First-principles data

[PET-OMAD-S (machine-learned potential)] Pd3Cd3Bi2 (space group Pm): conventional cell volume = 160.6 Å³, number of formula units Z = 1, volume per atom = 20.08 Å³
[r2SCAN+rVV10] Ra3GeO (space group Pnma): conventional cell volume = 672.6 Å³, number of formula units Z = 4, volume per atom = 33.63 Å³
[r2SCAN] rock-salt MnS: conventional cell volume = 138.1 Å³, number of atoms in the cell = 8
[PBEsol] InAsO4 (space group I-4): conventional cell volume = 223.8 Å³, number of formula units Z = 2
[HSE06] RbFeZnAs2 (space group I-4m2): conventional cell volume (Z = 2) = 245.1 Å³, volume per atom = 24.51 Å³
[PET-OMAD-S (machine-learned potential)] Cu2Ga2Se2TeS (space group P1): conventional cell volume = 174.9 Å³, number of atoms in the cell = 8, volume per atom = 21.86 Å³
[PBE] LiLaMo2O8 (space group I-4): conventional cell volume = 328.9 Å³, number of formula units Z = 2
[LDA] Pb2CuO2Cl2 (space group I4/mmm): conventional cell volume (14 atoms) = 240.4 Å³, volume per atom = 17.17 Å³
[r2SCAN] Li2Er8H8S9 (space group P63/mmc): conventional cell volume = 784.1 Å³, number of atoms in the cell = 54
[r2SCAN] W2CrRh9 (space group P4/mmm): conventional cell volume (12 atoms) = 167.6 Å³, volume per atom = 13.97 Å³
[r2SCAN] BaPtP (space group P-6m2): conventional cell volume = 72.72 Å³, number of atoms in the cell = 3, volume per atom = 24.24 Å³
[r2SCAN0] Sr7CaSn8F48 (space group Fm-3m): conventional cell volume = 5230 Å³, number of atoms in the cell = 256